Calculated properties

r2SCAN+U run on AgV2(PO4)(P2O7) [C2/c] finished: conduction-band effective mass = 6.20 m0
vdW-DF2 run on ordered VSe1.25S0.75 [Cm] finished: volume = 23 Å^3/atom
r2SCAN+rVV10 run on Cs3Sc2USe6 [C2/m] finished: net magnetic moment μ = 0.0 μ_B/atom
GGA-PBEsol run on ordered Sr0.5Ca0.5Pt2Sb2 [P4mm], 1/1 superlattice finished: volume = 23 Å^3/atom
TM run on MnFe2Ni8 [C2/m] finished: net magnetic moment μ = 1.3 μ_B/atom
r²SCAN run on KSrAsO4·8H2O [I41md] finished: αe = 3.18, polaron binding energy E_pol (electron) = 171 meV, polaron effective mass m*p (electron) = 1.1 m0, valence-band Fröhlich constant = 13.7, mean longitudinal optical phonon energy = 52 meV
r2SCAN+rVV10 shifted to the HSE06 gap run on Ba2SeF2 [I4/mmm] finished: optical absorption edge at 1 μm⁻¹ (direct transitions only) = 3.99 eV, calculated onset energy in excess of the band gap Eg = 0.14 eV, optical absorption edge at 10 μm⁻¹ (direct transitions only) = 4.86 eV, optical absorption coefficient for vertical transitions at a wavelength of 589 nm = 0.00 per μm, ideal solar cell efficiency for a 0.5 μm thick absorber with direct absorption only = 0.1 %
HSE06 run on InIrO4 [I41md] finished: largest sphere-integrated Ir moment magnitude = 0.79 μB, largest sphere-integrated O moment magnitude = 0.15 μB
r2SCAN+rVV10 with HSE06 band edges run on SnO [Pmn21], interstitial Sn (remark: further charges may be stable) finished: number of unpaired electrons (q = +2) = 0.00, number of unpaired electrons (q = +1) = 1, number of unpaired electrons (q = 0) = 0.00
r²SCAN run on Pd5Bi [Cmme] finished: n(Pd 4d) per atom summed over filled states = 9.4, occupied Pd 4d band center relative to the Fermi level = -2.51 eV, n(Bi 6s) per atom summed over filled states = 1.7, occupied Bi 6s band center relative to the Fermi level = -11.50 eV, n(Bi 6p) per atom summed over filled states = 3.0, occupied Bi 6p band center relative to the Fermi level = -4.48 eV
r2SCAN with HSE06 band edges run on VPd2 contact to BP(001) (remark: this method failed its lab check) finished: electron injection barrier = 1.29 eV, hole injection barrier = 0.66 eV
r2SCAN+rVV10 run on C14H15ClN2OPd [P-1] finished: electron effective mass at 3° from the b axis = 2.4 m0, electron effective mass along a direction 14° from [10−1] = 22 m0, CB effective mass me* at 22° from the a* direction = 41 m0
r²SCAN run on KYbS2 [R-3m] finished: magnitude of the Yb spin magnetic moment with spin-orbit coupling = 0.69 μB
GGA-PBEsol run on MoCoGe4 [Pmc21], (110) surface, 9.5 Å film finished: E_surf = 1.4 J/m2
r2SCAN+U run on Na2Co2MnO6 [C2/m] finished: paramagnetic Curie–Weiss temperature = 1.6 K
r2SCAN shifted to the HSE06 gap run on Bi2MgO5 [P21/c] finished: calculated onset energy in excess of the band gap Eg = 0.22 eV, optical absorption edge at 10 μm⁻¹ (direct transitions only) = 2.45 eV, optical absorption coefficient for vertical transitions at a wavelength of 589 nm = 0.00 per μm, ideal solar cell efficiency for a 0.5 μm thick absorber with direct absorption only = 14.9 %